DFT results

Task: estimate the r2SCAN+U result for Rb5Cu5O8(O2)2 (space group C2/m) (temperature: 300).
Answer: largest principal value of the r2SCAN+U BTE lattice thermal conductivity tensor at 300 K 0.99 W/mK, orientation-averaged κ_ph at 300 K with all elements monoisotopic (Boltzmann transport, r2SCAN with a Hubbard U correction) 0.85 W/mK, four-phonon contribution to the total scattering rate of heat-carrying phonons at 300 K (BTE, r2SCAN+U) 25.1 %, mean free path at which the normalized cumulative κ_ph reaches 0.5 at 300 K in r²SCAN+U BTE calculations 12.4 nm, κ_L along a at 300 K (BTE, r2SCAN+U) 0.87 W/mK and κ_lat,b (300 K, BTE, r²SCAN+U) 0.88 W/mK

Q: What does r²SCAN give for Mg2Au5Ga (space group Pbam)?
A: The zz component of the Mg electric-field-gradient tensor in its principal axis system is 0.33 ×10²¹ V/m², the quadrupole asymmetry parameter for magnesium is 0.76, the magnitude of C_Q(Mg) is 1.60 MHz, the max. NQR freq. (Mg) is 0.442 MHz, the zz component of the Ga electric-field-gradient tensor in its principal axis system is -2.90 ×10²¹ V/m² and the quadrupole asymmetry parameter for gallium is 0.89.

Task: estimate the PBEsol result for TiIrCuIn (space group F-43m).
Answer: density of states within about 0.2 eV of the Fermi energy 0.855 states/eV per atom, average Fermi velocity 2.849 10⁵ m/s, shear modulus (VRH average) 32.61 GPa, VRH-averaged elastic modulus E 92.24 GPa, elastic stiffness c11 192.5 GPa and elastic stiffness c12 173.2 GPa

Task: estimate the r²SCAN result for Ba2Sr6IrPt (space group Fm-3m).
Answer: Ba 5d PDOS at E_F (states/eV/Ba atom) 1.50, Sr 4d PDOS at E_F (states/eV/Sr atom) 0.58, Ir 5d PDOS at E_F (states/eV/Ir atom) 0.22 and Pt 5d PDOS at E_F (states/eV/Pt atom) 0.097

Task: estimate the r²SCAN result for CuAgCdSiSe2Te2 (space group C2).
Answer: formation energy from the elements -0.32 eV atom⁻¹

Q: What does r²SCAN give for TiFeRuSn (space group F-43m) (calculated at 600 K)?
A: The frequency below which phonons contribute 50% of κ_L is 94 1/cm and the frequency below which phonons contribute 90% of κ_L is 224 1/cm.

Task: estimate the r²SCAN result for RaU2O7 (space group I41/amd).
Answer: E_hull 0.0 meV/atom, cohesive energy E_c 6.59 eV atom⁻¹, mass density 8.59 g/cm³ and formation energy E_f calculated with spin–orbit coupling (SOC) -3.398 eV atom⁻¹

Task: estimate the r²SCAN result for Ca2SnS3 (space group P-3m1).
Answer: frequency ω of the strongest infrared-active mode 219 1/cm, band strength A of the most intense IR absorption 1201 km/mol, total infrared intensity 3520 km/mol and highest longitudinal-optic (LO) polar mode frequency 331 1/cm